Neutral interstitial Ga in Mg₃Y₃Au₂Ga (P6̄2m) (27-atom supercell, elemental reference states) was studied in r2SCAN+SOC (remark: doubtful: it includes the strain energy of another functional's geometry), where its formation enthalpy equals 1.21 eV.
Within r2SCAN+rVV10, Ba₄PtHgI₂ (P2/m) is found to have an electronic density of states N(EF) with SO coupling of 0.32 per eV per atom.
Pb3O(OH)2I2 (C2/m) was studied in r²SCAN, where its elastic stiffness C46 equals -0.9 GPa.
Within r2SCAN+rVV10 and r2SCAN, Tl₃TaS₄ (I4̄3m) is found to have a max. longitudinal piezo coefficient e of 0.57 C/m², an abs(dh) of 0.0 pC/N and a (k_t²)_max of 6.6 %.
K₃Nb(O₂)₄ (I4̄2m) was studied in r²SCAN, where its position of the strongest Raman peak equals 911 cm⁻¹, its percentage share of the strongest Raman line in the spectrum's area equals 27, its scattering efficiency of the strongest Raman line equals 95 ×10⁻⁹ per cm per sr, its total Raman scattering efficiency S equals 350 ×10⁻⁹ per cm per sr and its average ion-clamped dielectric constant equals 2.67.
Within r2SCAN+rVV10, AgPSe₃F₆ (C2/m) is found to have an average Bader volume per Ag atom of 20.4 Å3, an average Bader volume per P atom of 2.1 Å3, an average Bader volume per Se atom of 24.7 Å3 and an average Bader volume per F atom of 13.5 Å3.
K₂ReH₉ (P6̄2m) (T = 300 K) was studied in r²SCAN, where its κph ∥ a equals 1.2 W m⁻¹ K⁻¹, its lattice thermal conductivity along the b axis equals 1.2 W m⁻¹ K⁻¹ and its LTC along the c-axis equals 1.1 W m⁻¹ K⁻¹.
Tl₂C₂O₄ (P2₁/c) was studied in r²SCAN, where its electron effective mass along the c axis equals 1.2 m0, its b-axis electron effective mass equals 1.7 m0 and its effective electron mass along a* equals 9.7 m0.
Hf₄RuAl (I422) was studied in PBEsol, where its lowest optical phonon frequency at Γ (imaginary shown as negative) equals 10.05 cm⁻¹.
Within DD-RSH-CAM, Ti on Ta's site in BaTaF7 (Pa-3) is found to have a (−/0) acceptor level above the valence band of 4.78 eV, a (−/0) acceptor level below the conduction band of 6.93 eV and a (2−/−) double acceptor level above the valence band of 8.65 eV.
Within r²SCAN, Heusler ThAu₂In is found to have a Re(ε) at 633 nm of -9.2 and an imaginary part of the dielectric constant at a wavelength of 633 nm of 7.8.
Within PBEsol, WC-type HfS is found to have an average DOS within approximately ±0.4 eV of the Fermi level of 0.112 states/eV per atom.